Simulation summary

We ran r2SCAN on As4 Fe4 Ti3 [Pm, No. 6] and found that its conventional cell volume (Z = 1) is 167.1 Å³.